DFT results

r2SCAN+U run on orthorhombic Mn2TiO4 [Imma] finished: unit-cell volume (Z = 4) = 326.8 Å³, volume per atom = 11.67 Å³
PBEsol run on orthorhombic TaNbCrC3 [Imm2] finished: unit-cell volume (12 atoms) = 123.8 Å³
r2SCAN run on Sc2WO6 [P42/mnm] finished: unit-cell volume (18 atoms) = 211.0 Å³
PBEsol run on orthorhombic ZrTiFe2Ir2Ga2 [I222] finished: unit-cell volume = 442.2 Å³, number of formula units Z = 4
HSE06+D3 run on hexagonal CsAs4O6F [P6/mmm] finished: unit-cell volume (Z = 1) = 221.0 Å³
vdW-DF3-opt2 run on trigonal InScAl6N8 [P3m1] finished: unit-cell volume = 186.1 Å³, number of formula units Z = 1
r2SCAN run on tetragonal Pd9CuSn2 [P4/mmm] finished: unit-cell volume = 185.8 Å³, number of atoms in the cell = 12
r2SCAN+rVV10 run on ScSbSe3 [Fddd] finished: unit-cell volume = 2107 Å³, number of formula units Z = 16, volume per atom = 26.34 Å³
r2SCAN run on KScSe2 [R-3m] finished: unit-cell volume (hexagonal axes) = 313.4 Å³, number of atoms in the cell = 12
LDA run on WIrCu [P4/nmm] finished: unit-cell volume (6 atoms) = 80.73 Å³, volume per atom = 13.45 Å³
SevenNet-0 (machine-learned potential) run on trigonal PtCuNi [P3m1] finished: unit-cell volume (6 atoms) = 78.28 Å³
r2SCAN run on orthorhombic B2AsP [Cmmm] finished: unit-cell volume = 213.6 Å³, number of atoms in the cell = 16, volume per atom = 13.35 Å³
r2SCAN run on trigonal BaCa2Bi2 [P-3m1] finished: unit-cell volume (Z = 1) = 204.1 Å³, volume per atom = 40.81 Å³
PET-OMAD-S (machine-learned potential) run on tetragonal RuAl2 [I4/mmm] finished: unit-cell volume = 81.96 Å³, number of atoms in the cell = 6
HSE06 run on tetragonal Mg5Al2Te8 [I-4m2] finished: unit-cell volume = 995.1 Å³, number of formula units Z = 2, volume per atom = 33.17 Å³
r2SCAN run on ThIr3B [Pm-3m] finished: unit-cell volume (Z = 1) = 79.10 Å³
r2SCAN run on orthorhombic LaSc2N3 [Immm] finished: unit-cell volume = 170.8 Å³, number of atoms in the cell = 12, volume per atom = 14.23 Å³
PBEsol run on monoclinic CaSnC4N4S4 [C2] finished: unit-cell volume = 477.1 Å³, number of formula units Z = 2
r2SCAN+SOC run on B4Si [R-3m] finished: unit-cell volume (hexagonal axes, 45 atoms) = 418.3 Å³, volume per atom = 9.297 Å³
r2SCAN+rVV10 run on orthorhombic Y3AlC3 [Pmma] finished: unit-cell volume (14 atoms) = 249.6 Å³, volume per atom = 17.83 Å³
r2SCAN+U run on monoclinic CaFe2O2(AsO4)2 [C2/m] finished: unit-cell volume (Z = 2) = 366.6 Å³
r2SCAN run on rhombohedral NiBe9 [R-3m] finished: unit-cell volume (hexagonal axes) = 241.8 Å³, number of atoms in the cell = 30
r2SCAN+rVV10 run on monoclinic C10H16O3 [P21] finished: unit-cell volume = 482.0 Å³, number of atoms in the cell = 58
PET-OMat-S (machine-learned potential) run on aragonite CaCO3 [Pnma] finished: unit-cell volume (Z = 4) = 234.6 Å³